AM05 run on CuAuAgSn₂ (P3m1) finished: cell volume = 99.70 Å³, number of atoms in the cell = 5
PET-OMat-S (machine-learned potential) run on La3Ni2Au2 (C2/m) finished: cell volume (Z = 2) = 338.1 Å³